DFT results

formula, space group, system, functional, result
monoclinic PbZrO₄, P2/c, "temperature: 900, bands: hse06, carriers: electrons, doping: 19", "AMSET without the carriers' screening of phonons (r2SCAN's bands fitted to HSE06's, with spin-orbit coupling)", "AMSET electron drift mobility at T = 900 K 5 cm² V⁻¹ s⁻¹; second-best-axis μn at 900 K computed with AMSET 7 cm² V⁻¹ s⁻¹; fraction of electron scattering due to polar phonons in the pure crystal at 900 K 96 %; inverse electron lifetime due to polar phonons in the impurity-free crystal at 900 K 456.7 per ps; μe (n = 10¹⁹ cm⁻³, 900 K, AMSET) 5 cm² V⁻¹ s⁻¹; σ (AMSET, ne = 10¹⁹ cm⁻³, T = 900 K) 8 S/cm"
trigonal LuSnSbO₆, P312, -, "AMSET without the carriers' screening of phonons (r2SCAN's bands fitted to HSE06's, with spin-orbit coupling)", "AMSET electron drift mobility at T = 900 K 10 cm² V⁻¹ s⁻¹; (S²σ)_max (n-type, T = 900 K, AMSET) 2.2 μW/(cm K²); AMSET thermopower at n = 10¹⁹ cm⁻³ and T = 900 K -289 uV/K; peak n-type ZT at 900 K with an assumed lattice thermal conductivity 0.16; second-best-axis μn at 900 K computed with AMSET 11 cm² V⁻¹ s⁻¹; inverse electron lifetime due to polar phonons in the impurity-free crystal at 900 K 441.3 per ps"